When rhombohedral RbLiCd3S4 (rubidium lithium cadmium sulfide) (R3m) is calculated with PBEsol, quasi-harmonic to first order, the mean linear thermal expansivity at 300 K calculated with the PBEsol functional is 11.4 10⁻⁶/K, the linear thermal expansivity α averaged from 300 K to 1000 K using the PBEsol functional is 12.2 10⁻⁶/K, the GGA-PBEsol mean Grüneisen coefficient at 300 K is 0.98, the PBEsol thermal pressure coefficient at 300 K is 1.54 MPa/K, the PBEsol linear CTE along a at 300 K is 9.8 10⁻⁶/K and the PBEsol linear thermal expansion coefficient along the b axis at 300 K is 9.8 10⁻⁶/K.
We ran HSE06 on rhombohedral NaNbN2 (sodium niobium nitride) (R-3m) and found that its magnetic moment per atom is 0.0 Bohr magnetons per atom.